| Compound | Symmetry | Case | Theory | Frequency below which heat is carried (50%) [cm-1] | Frequency below which heat is carried (90%) [cm-1] |
|---|---|---|---|---|---|
| AgSbO$_{3}$ | C2/m, #12 | calculated at 600 K | r2SCAN | 66 | 365 |